{"compound": "tetragonal ordered Hf0.5Ti0.5Zn", "space_group": "P4/mmm, tetragonal", "method": "r²SCAN", "ε_1 at 633 nm": -1.7, "optical dielectric constant (imaginary part, 633 nm)": 24}
{"compound": "B2 W0.5Mo0.5", "system": "(100) surface, terminated by Mo over W", "method": "r²SCAN", "work function Φ [eV]": 3.8}
{"compound": "monoclinic C4H2O4Pb", "space_group": "P2_1/c, monoclinic", "method": "r²SCAN+rVV10", "average QTAIM charge of Pb [e]": 1.51, "average QTAIM charge of H [e]": 0.13, "average QTAIM charge of C [e]": 0.82, "average QTAIM charge of O [e]": -1.26}
{"compound": "tetragonal cobalt molybdenum silicide Co2MoSi", "space_group": "P4/mmm, tetragonal", "method": "r²SCAN with spin–orbit coupling", "spin-only magnetisation [T]": 0.28}